[r2SCAN+SOC] Tl4AgBr3I2 (C2/m): conventional cell volume = 728.1 Å³, number of atoms in the cell = 20
[PET-MAD-S 1.6+D3(BJ) (machine-learned potential)] GaAl₄As₄Sb (#119): cell volume = 475.7 Å³, number of formula units Z = 2, volume per atom = 23.78 Å³
[DFT-PBEsol] KLaTi₂O₆ (#38): unit cell volume = 235.8 Å³, number of atoms in the cell = 20
[DFT (r2SCAN)] NbCo3Si4 (R3): unit-cell volume (hexagonal axes, Z = 3) = 292.6 Å³, volume per atom = 12.19 Å³
[DFT-PBEsol] Y₂TeSeH₂ (#187): unit cell volume (6 atoms) = 104.0 Å³
[DFT (LDA)] Ba₂AgAuBi₂ (#187): volume of the unit cell = 184.2 Å³, number of formula units Z = 1
[DFT (r2SCAN)] Rb₂NaInI₄ (#10): volume of the unit cell = 355.4 Å³, number of formula units Z = 1
[r2SCAN+rVV10] Tl2AgAsS4 (C2/c): cell volume V = 826.9 Å³, number of atoms in the cell = 32, volume per atom = 25.84 Å³
[DFT-PBE] InGaAl₄N₆ (#8): unit cell volume (Z = 2) = 279.4 Å³
[r2SCAN+rVV10] KNaSb2O6 (I-42m): cell volume = 238.4 Å³, number of formula units Z = 2, volume per atom = 11.92 Å³
[DFT (r2SCAN)] Ta₃TiV₂C₆ (#156): conventional cell volume (Z = 1) = 123.0 Å³
[DFT (r2SCAN)] Ti₂Al₃C₄ (#194): unit-cell volume = 193.4 Å³, number of atoms in the cell = 18, volume per atom = 10.74 Å³
[DFT (r2SCAN)] Ba2CaTeO6 (Fm-3m): unit cell volume = 594.8 Å³, number of formula units Z = 4
[DFT (r2SCAN)] NbNiB (#62): unit-cell volume (12 atoms) = 131.3 Å³, volume per atom = 10.94 Å³
[DFT (r2SCAN)] Ta₃C₂Si (#194): unit cell volume = 153.4 Å³, number of formula units Z = 2
[PET-OMat-S (machine-learned potential)] A15 Ta3Ge (Pm-3n): unit cell volume (Z = 2) = 139.2 Å³